Calculated properties

BaIn2Ge2As2 in R3m / r²SCAN+rVV10 / net magnetic moment 0.00 μB per formula unit
Mn2PtCu8 in C2/m / r²SCAN (remark: not the ground state) / net magnetic moment 8.31 μB per formula unit
MnPd2Ge in Cmcm / GGA-PBEsol (remark: another spin order may be lower) / net magnetic moment 4.14 μB per formula unit
Ag$_2$InGaTe$_4$ in #82 / HSE / net magnetic moment 0.00 μB per formula unit